DFT results

Calculations on O at infinite dilution in orthorhombic ZrTa$_{2}$C$_{3}$ (space group Immm) with r2SCAN yield a heat of solution of oxygen on the carbon sublattice of -3.48 eV, a heat of solution of oxygen on the carbon sublattice at the solubility limit of 1.21 eV and a relaxation volume of O on the C site of 0.8 Å³.